Calculated properties

When C (Fmmm, No. 69) is calculated with vdW-DF2, the unit cell volume is 74.00 Å³ and the number of atoms in the cell is 8. When BiAu2BaSb (P21/m, No. 11) is calculated with DFT-PBEsol, the unit cell volume (10 atoms) is 268.1 Å³.